Calculated properties

When In$_{3}$P$_{2}$As in P3m1, trigonal is calculated with DFT-LDA, the volume of the unit cell is 154.7 Å³ and the number of formula units Z is 1.

When Ru$_{3}$Pt in Pm$\bar{3}$m, cubic is calculated with GGA-PBEsol, the conventional cell volume (Z = 1) is 54.82 Å³ and the volume per atom is 13.70 Å³.

When Li$_{2}$ZnGeSe$_{4}$ in I$\bar{4}$2m, tetragonal is calculated with r²SCAN, the volume of the conventional unit cell (16 atoms) is 367.7 Å³.

When double perovskite Ba2ScNbO6 in Fm-3m is calculated with SCAN, the unit-cell volume is 563.0 Å³ and the number of atoms in the cell is 40.

We ran r²SCAN on aluminum antimonate in I$\bar{4}$, tetragonal and found that its cell volume is 229.1 Å³ and its number of atoms in the cell is 12.

We ran DFT-LDA on HfZr$_{3}$H$_{8}$ in I4/mmm, tetragonal and found that its unit-cell volume is 207.6 Å³ and its number of atoms in the cell is 24.

When In2Ga2As3Sb in Cm is calculated with SevenNet-l3i5 (machine-learned potential), the cell volume is 453.2 Å³ and the number of atoms in the cell is 16.

We ran r²SCAN on Cu3Si4 in I4/mmm and found that its volume of the conventional unit cell is 188.8 Å³ and its number of atoms in the cell is 14.

When HfNiGa in P$\bar{6}$2m, hexagonal is calculated with PET-OMat-S (machine-learned potential), the volume of the conventional unit cell is 139.1 Å³ and the number of atoms in the cell is 9.

When Li3Au in Fm-3m is calculated with r²SCAN+SOC, the cell volume V is 242.7 Å³ and the number of atoms in the cell is 16.

When ScPt$_{9}$Al$_{2}$ in P4/mmm, tetragonal is calculated with r²SCAN, the volume of the unit cell is 180.7 Å³ and the number of formula units Z is 1.

When Ti2RuSi2 in C2/m is calculated with rSCAN, the conventional cell volume (Z = 2) is 146.7 Å³ and the volume per atom is 14.67 Å³.

We ran r²SCAN-L on Sc4SbTeS2 in P2/m and found that its unit cell volume is 169.3 Å³ and its number of atoms in the cell is 8.

We ran PET-OMAD-S+D3(BJ) (machine-learned potential) on BiSb$_{3}$Te$_{6}$ in Cm, monoclinic and found that its cell volume V is 601.9 Å³ and its number of atoms in the cell is 20.

When Ta4ReWMn2 in Pmm2 is calculated with PET-OMat-S (machine-learned potential), the conventional cell volume is 125.1 Å³ and the number of atoms in the cell is 8.

When SrYbF$_{5}$ in C2/c, monoclinic is calculated with r²SCAN, the cell volume V is 372.1 Å³ and the number of atoms in the cell is 28.

When Ti$_{8}$In in I4/mmm, tetragonal is calculated with GGA-PBEsol, the volume of the unit cell is 307.3 Å³ and the number of atoms in the cell is 18.

When Ba2PdMoTe4 in P1 is calculated with r²SCAN, the unit-cell volume is 2680 Å³ and the number of atoms in the cell is 80.

When InB$_{3}$N$_{4}$ in P$\bar{4}$m2, tetragonal is calculated with r²SCAN, the cell volume V (8 atoms) is 62.17 Å³ and the volume per atom is 7.771 Å³.

When HfTi$_{3}$Si$_{4}$ in Pmc2$_{1}$, orthorhombic is calculated with GGA-PBEsol, the unit cell volume is 241.7 Å³, the number of formula units Z is 2 and the volume per atom is 15.10 Å³.

We ran HSE on CdZn$_{3}$O$_{4}$ in P$\bar{4}$3m, cubic and found that its cell volume V is 103.4 Å³ and its number of formula units Z is 1.

We ran r²SCAN on Dy$_{3}$Ag$_{4}$Sn$_{4}$ in Immm, orthorhombic and found that its conventional cell volume (Z = 2) is 506.9 Å³.

When epsilon-dititanium nitride in P4$_{2}$/mnm, tetragonal is calculated with GGA-PBE, the unit-cell volume is 74.50 Å³ and the number of formula units Z is 2.

We ran optPBE-vdW on Ta$_{2}$Nb$_{2}$NiPd in P4mm, tetragonal and found that its unit-cell volume is 99.32 Å³, its number of formula units Z is 1 and its volume per atom is 16.55 Å³.

When AlF2Br in C2/m is calculated with rev-vdW-DF2, the volume of the unit cell (16 atoms) is 336.6 Å³.

We ran GGA-PBEsol on MgPdF$_{4}$ in Cmmm, orthorhombic and found that its unit cell volume (12 atoms) is 147.8 Å³ and its volume per atom is 12.32 Å³.

When Ba$_{2}$MgCaSe$_{4}$ in P2/m, monoclinic is calculated with AM05, the conventional cell volume (Z = 1) is 231.2 Å³.

We ran HSE on HgGe$_{2}$(BO$_{3}$)$_{2}$ in P2$_{1}$/c, monoclinic and found that its cell volume V (22 atoms) is 451.9 Å³.

We ran DFT-LDA on ZnTl$_{2}$Se$_{4}$ in I$\bar{4}$, tetragonal and found that its unit cell volume is 366.8 Å³ and its number of formula units Z is 2.

When IrPt$_{2}$B$_{2}$ in P6$_{3}$/mmc, hexagonal is calculated with r²SCAN, the unit-cell volume is 120.3 Å³ and the number of formula units Z is 2.

We ran GGA-PBEsol on Ba$_{3}$RhTaO$_{7}$ in I4mm, tetragonal and found that its unit cell volume is 353.9 Å³ and its number of atoms in the cell is 24.

We ran GGA-PBE on CdHgSTe in R3m, rhombohedral and found that its cell volume (hexagonal axes) is 377.9 Å³, its number of atoms in the cell is 12 and its volume per atom is 31.49 Å³.